First-principles data

When Sm2Cu3As3 (Pnma) is calculated with r²SCAN, the states at the Fermi level is 0.056 per eV per atom.

When Cs2RbLaF6 (P21/c) is calculated with r²SCAN, the mean Bader charge (Cs) is 0.92 e, the mean Bader charge (Rb) is 0.90 e, the mean Bader charge (La) is 2.31 e and the mean Bader charge (F) is -0.84 e.

When La6Ir2TeSe3 (C2/m) is calculated with r2SCAN+rVV10, the permittivity at 633 nm (ε1) is 6.7 and the permittivity at 633 nm (ε2) is 3.2.

When Hf2Cr3Al (R-3m) is calculated with r²SCAN (remark: metallic, and in good metals electrons carry most of the heat), the bulk over shear modulus is 1.40, the longitudinal sound speed is 4.51 km/s, the transverse sound speed is 2.73 km/s, the mean sound speed is 3.01 km/s, the Debye temperature is 350 K and the minimum lattice thermal conductivity is 0.85 W/(m K).

When CaCuCN (P4/nmm) is calculated with HSE06, the calculated band gap is 0.00 eV.

When Tl2Nb3HS6 (P63/mcm) is calculated with r²SCAN, the calculated band gap is 0.00 eV.

When Ti3WC4 (I4/mmm) is calculated with r²SCAN, the mean interband ε2 from 800 to 2500 nm is 22.

We ran r²SCAN on a (310)-oriented Ta5Re3 surface (Im-3m) and found that its surface energy is 3.66 J/m2.

When Fr3PaS4 (Cmmm) is calculated with r2SCAN+rVV10, the volume is 36.5 Å³/atom.

When Sc5AsS4 (Immm) is calculated with r²SCAN, the resistivity at 300 K (a) is 30 μΩ cm, the resistivity at 300 K (b) is 33 μΩ cm and the resistivity at 300 K (c) is 33 μΩ cm.

When the Mg–Ga complex (MgSi–GaSi) in 4H-SiC is calculated with HSE06 (remark: another spin is within 0.1 eV), the net spin moment (charge -1) is 2 μB.

When Ni3Pd2AuSe8 (R3m) is calculated with r²SCAN, the nearest neighbours (Ni–Se) is 2.42 Å, the nearest neighbours (Pd–Se) is 2.47 Å and the nearest neighbours (Au–Se) is 2.49 Å.

We ran r2SCAN+U+rVV10 on CsNaMnBr4 (P21/m) and found that its energy above hull is 74 meV/atom and its density is 3.74 g/cm³.

We ran r²SCAN on Ca3Au8Bi (P3m1) and found that its bulk modulus is 92 GPa.

When I-42d MgGeAs2(001) on I-42d CdSnAs2(100) is calculated with r2SCAN+rVV10 with dielectric-dependent hybrid r2SCAN band edges (remark: not checked against measurements), the valence offset (film less substrate) is -0.36 eV and the conduction offset (film less substrate) is 1.14 eV.

When PtSi64 (R-3m) is calculated with r²SCAN, the energy above hull is 38 meV/atom, the cohesive energy is 4.67 eV/atom, the density is 2.54 g/cm³, the formation energy with spin-orbit coupling is 0.018 eV/atom and the cohesive energy with spin-orbit coupling is 4.64 eV/atom.